Calculated properties

compound	space group	system	theory	remark	result
Zr9YO20	P1	-	an independent-particle absorption spectrum (r²SCAN, shifted to HSE06's gap)	by direct transitions alone, 0.04 eV above the indirect gap	photon energy at which absorption reaches 1 per μm 2.23 eV
holmium aluminate	Pnma	at 300 K	r²SCAN	-	lattice thermal conductivity within one 100 nm grain (a) 5.7 W/(m K); lattice thermal conductivity within one 100 nm grain (b) 7.0 W/(m K); lattice thermal conductivity within one 100 nm grain (c) 6.3 W/(m K)
ErCo4B	P6/mmm	-	r²SCAN	-	site moments without 4f moments (B) -0.07 μB
AlFe2Si	P4/mmm	-	r²SCAN	-	energy of formation -0.25 eV per atom
PdNi2Nb	I4/mmm	-	r²SCAN+rVV10	-	energy of formation -0.27 eV per atom
ScSbSeTe2	R3m	-	PET-OMat-S+D3(BJ) (machine-learned potential)	-	elastic constant C44 28.11 GPa; Poisson's ratio (Hill average) 0.273
Pt7TiCa2P3	I-4m2	-	r²SCAN	-	shear modulus 55.3 GPa; Young's modulus 149 GPa; Poisson ratio 0.35; density 12 g/cm³; hydrostatic bulk modulus 165 GPa; universal anisotropy index 0.10
Pt2RhSc	P4/mmm	+2% uniaxial strain along [100], other dimensions held	HSE	-	theoretical band gap 0.00 eV
CrAg2CsCl8	P-1	-	HSE	-	theoretical least direct gap 1.45 eV
Ag2SrSiSe3S	P1	-	HSE	-	electronic permittivity 6.21; refractive index 2.49; birefringence 0.235; reflectance below the gap 0.182; electronic polarisability 28.8 Å³ per formula unit
Hf2Sn	I4/mmm	+3% biaxial strain in the (001) plane	GGA-PBEsol	doubtful: the average over energy may be far from the value at the Fermi level itself, and can even change the other way	density of states within about 0.2 eV of the Fermi level 0.571 states/eV per atom
BiAg5Mg6	Immm	-	r²SCAN	-	nearest neighbours (Mg–Ag) 2.81 Å; nearest neighbours (Mg–Bi) 3.03 Å
Sn12Ni4Y	Im-3	-	r²SCAN	-	energy of formation -0.15 eV per atom
Sn2Pd9Te	P4/mmm	-	r²SCAN	-	shear modulus 44.6 GPa; Young's modulus 122 GPa; Poisson ratio 0.37; density 11.2 g/cm³; hydrostatic bulk modulus 156 GPa; universal anisotropy index 0.14
GaZn3Ba2	Cm	-	r²SCAN	-	absorption of a small sphere in water (400 to 700 nm) 19 μm²/μm³; absorption of a small sphere in water (700 to 1350 nm) 5.7 μm²/μm³
CoBa2TeO6	Fm-3m	-	r²SCAN+U	-	shear modulus 67.0 GPa; Young's modulus 172 GPa; Poisson ratio 0.28; density 6.82 g/cm³; hydrostatic bulk modulus 132 GPa; universal anisotropy index 0.71
Ni5Si3	P6_3/mcm	-	r²SCAN	-	states at the Fermi level 0.38 per eV per atom
ilmenite-type ZnSiO3	R-3	-0.75% uniaxial strain along [1-100]	r²SCAN	-	lowest optical phonon at the zone centre (negative if imaginary) 148.1 cm⁻¹
ErH2 on c-BN(110)	-	-	r²SCAN with HSE06 band edges	this method failed its lab check; 4f levels left out	electron barrier 2.74 eV; hole barrier 3.04 eV
La2BaS4	Pnma	-	r²SCAN+rVV10	-	bulk modulus 55 GPa
BaRb6I8	Fm-3m	-	r²SCAN+rVV10	-	energy above hull 27 meV/atom; cohesive energy 3.02 eV/atom; density 3.56 g/cm³; formation energy with spin-orbit coupling -1.750 eV/atom
HgPbS2	Pmc2_1	on the lattice of CdHgS2	GGA-PBEsol	-	lowest optical phonon at the zone centre (negative if imaginary) -26.06 cm⁻¹
In8IrLa2	P4/mmm	-2% uniaxial strain along [110]	GGA-PBEsol	-	density of states within about 0.4 eV of the Fermi level 0.398 states/eV per atom; energy relative to the unstrained cell 3.126 meV/atom; uniaxial stress, positive in tension -2.061 GPa
Zn2NiLa	R3m	-	r²SCAN	-	states at the Fermi level per eV per atom of its element (La 5d) 1.35; states at the Fermi level per eV per atom of its element (La 4f) 0.12; states at the Fermi level per eV per atom of its element (Ni 3d) 0.52; states at the Fermi level per eV per atom of its element (Zn 3d) 0.012